compound & space group & method & average distance from Ca to its 5 nearest neighbors [Å] \\
\hline
monoclinic CaAl$_{4}$O$_{7}$ & No. 15 & r2SCAN & 2.364 \\